DFT results

Q: What does DFT-r2SCAN give for orthorhombic BaRh2Ga2 in Fddd, No. 70?
A: The energy above hull is 0.0 meV/atom, the cohesive energy is 4.47 eV/atom, the states at Fermi level is 0.06 per eV per atom, the unenhanced Sommerfeld coefficient is 0.70 mJ/(mol K²) and the density is 7.44 g/cm³.

Task: estimate the DFT-r2SCAN result for monoclinic Ba2Ag6InAl in C2/m, No. 12.
Answer: energy above hull 71 meV/atom, cohesive energy 2.94 eV/atom, states at Fermi level 0.37 per eV per atom, unenhanced Sommerfeld coefficient 8.8 mJ/(mol K²) and density 6.70 g/cm³